Calculated properties

| Crystal | Space group | Theory | Maximum distance from Cu to its first-shell neighbors [Å] |
|---|---|---|---|
| Cu$_{2}$SnS$_{3}$ | Imm2 | r2SCAN | 2.329 |